Calculated properties

We ran r2SCAN with HSE06 band edges on Si_Al in AgZn2AlS4 (I-42m) (in the growth regime where the defect forms most readily) and found that its defect formation energy E^f for a mid-gap Fermi level is 0.42 eV.

We ran r2SCAN+rVV10 with HSE06 band edges on Cd vacancy in HgCd3Cl8 (R-3m) (in equilibrium with the phases into which the crystal would decompose) and found that its defect formation energy E^f for a mid-gap Fermi level is 2.16 eV.

We ran r2SCAN with HSE06 band edges on In_Ag in tetragonal silver indium sulfide (in the growth regime where the defect forms most readily) (remark: further charges may be stable) and found that its defect formation energy E^f for a mid-gap Fermi level is 0.33 eV.

When Co_B in h-boron nitride (P6_3/mmc) (in the growth regime where the defect forms most readily) is calculated with r2SCAN+rVV10 with HSE06 band edges, the defect formation energy E^f for a mid-gap Fermi level is 4.78 eV.

We ran r2SCAN with HSE06 band edges on Zn vacancy in Ag2ZnSiS4 (Pmn21) (in the growth that favours it most) and found that its defect formation energy E^f for a mid-gap Fermi level is 0.21 eV.

When In_Cd in wurtz-stannite Li2CdSnS4 (in the growth regime where the defect forms most readily) is calculated with r2SCAN with HSE06 band edges (remark: further charges may be stable), the defect formation energy E^f for a mid-gap Fermi level is -0.18 eV.

When La_Sr in ordered Sr0.75Ca0.25O (Cmmm) (4f site at (0.25, 0.25, 0.5), at the chemical potential limit giving the lowest defect formation energy) is calculated with r2SCAN with HSE06 band edges, the defect formation energy E^f for a mid-gap Fermi level is -1.70 eV.

We ran r2SCAN with HSE06 band edges on Fe_Mg in Mg2ZnS3 (Cc) (4a position (0, 0.08, 0), optimal growth conditions for forming this defect) and found that its defect formation energy E^f for a mid-gap Fermi level is 0.26 eV.

When F on O's site in LuBi(BO3)2 (R-3) (in the growth that favours it most) is calculated with r2SCAN with HSE06 band edges (remark: further charges may be stable), the defect formation energy E^f for a mid-gap Fermi level is 1.51 eV.

When Co on Sn's site in La3CuSnSe7 (P63) (in the growth that favours it most) is calculated with r2SCAN+rVV10 with HSE06 band edges, the defect formation energy E^f for a mid-gap Fermi level is 0.48 eV.

When Ge_P in zinc tetraphosphide (P4_12_12) (8b position, fractional coordinates 0.07, 0.68, 0.8, optimal growth conditions for forming the defect) is calculated with r2SCAN with HSE06 band edges, the defect formation energy E^f for a mid-gap Fermi level is 0.51 eV.

When N on S's site in Sr2YAg5S6 (C2/m) (site 4i at 0.13 0 0.45, in the growth that favours it most) is calculated with r2SCAN with HSE06 band edges (remark: further charges may be stable), the defect formation energy E^f for a mid-gap Fermi level is 3.68 eV.

We ran r2SCAN with HSE06 band edges on Zn on Cd's site in CdZn2S3 (Cc) (in the growth that favours it most) and found that its defect formation energy E^f for a mid-gap Fermi level is 0.03 eV.

When Cr_Cu in SrCu2GeS4 (P3_221) (in the growth regime where the defect forms most readily) is calculated with r2SCAN with HSE06 band edges, the defect formation energy E^f for a mid-gap Fermi level is 1.61 eV.

We ran r2SCAN+rVV10 with HSE06 band edges on Mg on Cd's site in MgCdTe2 (P3m1) (in the growth that favours it most) and found that its defect formation energy E^f for a mid-gap Fermi level is -0.01 eV.

When H_i in ordered Ga0.5Al0.5Sb (R3m) (in the growth regime where the defect forms most readily) is calculated with r2SCAN+rVV10 with HSE06 band edges, the defect formation energy E^f for a mid-gap Fermi level is 1.82 eV.